DFT results

compound; space group; case; theory; remark; result; experiment
Cs2La2SSe3; P3m1; -; G0W0+BSE; doubtful; "binding energy of the first direct exciton 0.447 eV; BSE refractive index at 589 nm 2.372"; -
Ba2O8P2Sr; No. 166; -; G0W0+BSE; -; "binding energy of the first direct exciton 0.841 eV; BSE refractive index at 589 nm 1.792"; -
C8H6Se2; No. 14; at 3 GPa; HSE06+BSE; -; "binding energy of the first direct exciton 0.621 eV; lowest bright exciton energy 2.601 eV"; -
KLuO2; P63/mmc; at 20 GPa; HSE06+BSE; doubtful; "binding energy of the first direct exciton 0.897 eV; lowest bright exciton energy 5.093 eV; BSE refractive index at 589 nm 1.956"; -
HP1-S2Si; -; -; HSE06+BSE; -; "binding energy of the first direct exciton 0.839 eV; lowest bright exciton energy 3.881 eV; BSE refractive index at 589 nm 2.266"; -
Cs3F6Sc; No. 225; -; HSE06+BSE; -; "binding energy of the first direct exciton 2.276 eV; lowest bright exciton energy 6.215 eV; BSE refractive index at 589 nm 1.599"; -
CH6F6N3Sb; No. 166; -; HSE06+BSE; -; "binding energy of the first direct exciton 1.327 eV; BSE refractive index at 589 nm 1.568"; -
Mg3Nb2O8; C2/m; -1% uniaxial strain along [100]; HSE06+BSE; -; "binding energy of the first direct exciton 1.687 eV; lowest bright exciton energy 4.707 eV; threshold energy for strong absorption (10 per micrometer) 5.257 eV; optical reflectance for 589 nm light 10.69 %; refractive index n (λ = 589 nm) 1.972"; -
palmierite-type Ba3Nb2O8; R-3m; -; HSE06+BSE; -; "binding energy of the first direct exciton 1.219 eV; lowest bright exciton energy 5.088 eV; BSE refractive index at 589 nm 1.994"; -
GaNbO4; No. 13; -; HSE06+BSE; -; "binding energy of the first direct exciton 0.641 eV; lowest bright exciton energy 4.210 eV; BSE refractive index at 589 nm 2.314"; -
ordered YTa0.5Nb0.5O4; No. 3; -; HSE06+BSE; -; "binding energy of the first direct exciton 1.317 eV; lowest bright exciton energy 4.699 eV; optical reflectance for 589 nm light 13.54 %; refractive index n (λ = 589 nm) 2.165"; -
ceria (CeO2); Fm-3m; +0.8% uniaxial strain along [110]; HSE06+BSE; doubtful; "binding energy of the first direct exciton 0.418 eV; lowest bright exciton energy 3.224 eV; BSE refractive index at 589 nm 2.732"; unstrained CeO2 (Fm-3m): refractive index 2.42 (at 589 nm)